First-principles data

Formula  Symmetry  Method  Result
Co10Ge3O16  R-3m  r²SCAN+U  electron mass (in the ab plane) 0.33 m_e; electron mass (along c) 0.39 m_e
TlHg2MoF6  Immm  r²SCAN+U  electron mass (along a) 7.0 m_e; electron mass (along c) 12 m_e; electron mass (along b) 22 m_e
W(PO4)F  C2/c  r²SCAN+U  electron mass (along b) 2.3 m_e; electron mass (along a) 3.6 m_e; electron mass (normal to the ab plane) 14 m_e
RbCeNiS3  Cmcm  r²SCAN+rVV10  electron mass (along c) 5.6 m_e; electron mass (along a) 8.7 m_e; electron mass (along b) 44 m_e